First-principles data

La2 Mo1 O8 Sr2 in C2/m, no. 12; DFT (r2SCAN); unit cell volume: 402.7 Å³; number of formula units Z: 2; volume per atom: 15.49 Å³
Sb3 Te6 Y1 in R3m, no. 160; r2SCAN+D4; unit cell volume (hexagonal axes): 1002 Å³; number of atoms in the cell: 30
TiAl3-type InPd3 in I4/mmm, no. 139; DFT (PBEsol); unit cell volume (8 atoms): 125.2 Å³
As in Pm-3m, no. 221; DFT (PBEsol); cell volume V (1 atom): 19.61 Å³
Mg3Cd8Zn4SnTe16 in I-4; HSEsol; conventional cell volume (64 atoms): 2098 Å³; volume per atom: 32.78 Å³
Br2 Fe2 S1 in P21/m, no. 11; r2SCAN+rVV10; volume of the unit cell: 1366 Å³; number of atoms in the cell: 60
At1 Mo1 S1 in F-43m, no. 216; r2SCAN+rVV10; unit cell volume (Z = 16): 1190 Å³; volume per atom: 24.79 Å³
Au1 Ca2 N1 Zn1 in P4/mmm, no. 123; BLYP; cell volume V (Z = 1): 101.5 Å³
Bi1 Co1 Zr2 in P21/m, no. 11; DFT (r2SCAN); conventional cell volume (8 atoms): 167.7 Å³; volume per atom: 20.96 Å³
Ga4 Mn1 in Im-3m, no. 229; PBE+D3; unit cell volume: 170.0 Å³; number of formula units Z: 2
Ca1 Cl1 N1 Sr1 in Imma, no. 74; r2SCAN+rVV10; unit cell volume (32 atoms): 660.5 Å³
S3 Se3 Sn2 Zr1 in P3m1, no. 156; r2SCAN+D3(BJ); unit cell volume: 219.9 Å³; number of atoms in the cell: 9
antifluorite Na2O; DFT (r2SCAN); unit-cell volume: 167.7 Å³; number of atoms in the cell: 12
Mn2 P2 Y1 in I4/mmm, no. 139; DFT (PBEsol); cell volume V (Z = 2): 139.2 Å³
C3 Ge1 Si4 in P-43m, no. 215; DFT (LDA); unit cell volume: 99.76 Å³; number of formula units Z: 1
MoPtB2 in Pnma; DFT (r2SCAN); unit-cell volume (16 atoms): 173.3 Å³; volume per atom: 10.83 Å³
wurtzite CdO; DFT (PBEsol); unit-cell volume: 64.90 Å³; number of formula units Z: 2
Bi1 H2 N1 S1 in Immm, no. 71; optB86b-vdW; cell volume (20 atoms): 330.0 Å³
O7 Sn1 Sr3 Ti1 in I4mm, no. 107; HSEsol; conventional cell volume (Z = 2): 316.1 Å³
Br1 I1 Pd1 in P42/n, no. 86; DFT (r2SCAN); cell volume: 887.5 Å³; number of formula units Z: 8; volume per atom: 36.98 Å³
As2 Br9 Fr3 in P-3m1, no. 164; r2SCAN+rVV10; volume of the conventional unit cell (Z = 1): 485.4 Å³
Ge9 Ta1 in P-31m, no. 162; DFT (r2SCAN); volume of the unit cell (10 atoms): 198.2 Å³
Al2 Pu1 in Cmmm, no. 65; PET-OMat-S (machine-learned potential) (remark: doubtful: it relaxed to a cell whose proportions differ from the given one's by over 8%); cell volume (Z = 2): 122.2 Å³
Ta3Sb4 in I4/mmm; DFT (PBEsol); unit cell volume (14 atoms): 284.8 Å³
ZrVNb2N4 in Pmm2; DFT (PBEsol); volume of the unit cell: 82.29 Å³; number of formula units Z: 1; volume per atom: 10.29 Å³
As1 Ga5 Pt3 in I-4m2, no. 119; DFT (PBEsol); cell volume: 316.3 Å³; number of formula units Z: 2
1T-TaSe2; rev-vdW-DF2; volume of the conventional unit cell (Z = 1): 67.03 Å³; volume per atom: 22.34 Å³
Al4 P1 Sb3 in Imma, no. 74; hybrid DFT (HSE06); volume of the unit cell: 903.9 Å³; number of formula units Z: 4
Al2 Cd1 O4 in R-3, no. 148; r2SCAN0; cell volume (hexagonal axes, 126 atoms): 1657 Å³
zinc-blende MgO; DFT (r2SCAN); unit-cell volume: 95.08 Å³; number of atoms in the cell: 8; volume per atom: 11.89 Å³
rhombohedral BiFeO3 in R3c, no. 161; hybrid DFT (HSE06); unit cell volume (hexagonal axes, Z = 6): 376.8 Å³
InF in P4/nmm; DFT (r2SCAN); cell volume V (4 atoms): 79.68 Å³